## MnCu3Ni2O6 in P-3m1, no. 164
PBE+U results
largest spin moment on one atom: 4.120 μB

## LaMgPt in P-62m
r2SCAN results
net moment: 0.00 μB per atom

## perovskite barium zirconium sulfide
r2SCAN results
volume: 25.2 Å³ per atom

## Os3IrB4 in Amm2, no. 38
r2SCAN results
energy above competing phases: 18 meV/atom
states at Fermi level: 0.22 per eV per atom

## TaNb2CN2 in P-6m2, no. 187
PBEsol results
lowest optical phonon at the zone centre (negative if imaginary): 134.0 cm⁻¹
resistivity from phonons at 300 K (in the basal plane): 12.77 μΩ cm
resistivity from phonons at 300 K (along c): 79.45 μΩ cm
electron-phonon coupling constant λ: 0.281
electrons' mean free path at 300 K: 8.135 nm

## K2CuMnBr6 in P4/mbm, no. 127
r2SCAN+U+rVV10 results
density: 4.12 g/cm³
states at Fermi level: 0.191 per eV per atom

## YCI in C2/m
r2SCAN+rVV10 results
net moment: 0.00 μB per atom

## YScInN3 in I4mm, no. 107
LDA results
theoretical smallest direct gap: 0.574 eV